According to r²SCAN+rVV10, ScInSe3 [R-3m, no. 166] has a net moment per formula unit of 0.00 μB.
At the r²SCAN+rVV10 level, beta-chromium phosphate shows a net moment per formula unit of 0.00 μB.
According to r2SCAN meta-GGA, CsLuO2 [I-42d, no. 122] has a net moment per formula unit of 0.00 μB.
According to r²SCAN+rVV10, Fe3Ni3Sb2As [P-6, no. 174] (remark: not the ground state) has a net moment per formula unit of 8.05 μB.
According to DFT (PBE), cubic perovskite SrVO3 has a net moment per formula unit of 0.34 μB.
According to r2SCAN meta-GGA, barium cuprate [Pnma, no. 62] has a net moment per formula unit of 0.00 μB.
According to r²SCAN+rVV10, MnO [I-4m2] has a net moment per formula unit of 0.00 μB.
According to r2SCAN meta-GGA, Ca2Mg3In [P63/mmc, no. 194] has a net moment per formula unit of 0.00 μB.
At the DFT-LDA level, LiCu2F4 [Fd-3m, no. 227] (remark: another spin order may be lower) shows a net moment per formula unit of 1.00 μB.
At the DFT-LDA level, chromium(III) chloride [P3212, no. 153] (remark: another spin order may be lower) shows a net moment per formula unit of 3.0 μB.
According to r2SCAN meta-GGA, CsBiMoSe5 [Pmna, no. 53] has a net moment per formula unit of 0.00 μB.
At the r²SCAN+rVV10 level, Ag16Zn8Sn7VTe8S24 [Cm] shows a net moment per formula unit of 0.00 μB.